| Crystal | Symmetry | Method | Result |
|---|---|---|---|
| LaPrMo4Si4C2 | I4/mmm | PBEsol | volume of the unit cell 382.1 Å³; number of atoms in the cell 24 |
| BN | P-6m2 | LDA | volume of the unit cell 34.60 Å³; number of atoms in the cell 4; volume per atom 8.649 Å³ |